| Crystal | Space group | Method | Remark | Result |
|---|---|---|---|---|
| Zn3TeSe2 | I2_12_12_1 | DFT (r2SCAN) | - | cell volume V 535.4 Å³; number of atoms in the cell 24 |
| corundum V2O3 | R-3c | SevenNet-l3i5 (machine-learned potential) | doubtful: it relaxed to a cell whose proportions differ from the given one's by over 8% | unit cell volume (hexagonal axes) 321.9 Å³; number of atoms in the cell 30 |
| wurtzite AlSb | - | MACE-MPA-0 (machine-learned potential) | - | unit cell volume 119.8 Å³; number of atoms in the cell 4 |
| KGaSe2 | I4/mcm | hybrid DFT (HSE06) | - | cell volume 429.5 Å³; number of atoms in the cell 16 |
| Hf5N5O2 | C2/m | PET-OMat-S (machine-learned potential) | - | unit cell volume 280.1 Å³; number of formula units Z 2 |
| Y2Zr2O7 | C2/m | DFT-PBEsol | - | unit cell volume (Z = 2) 353.9 Å³ |
| Ta3N4 | P2_1/m | DFT (r2SCAN) | - | unit cell volume 144.2 Å³; number of formula units Z 2 |
| Co2Si | Fm-3m | DFT-PBEsol | - | volume of the conventional unit cell 141.4 Å³; number of formula units Z 4 |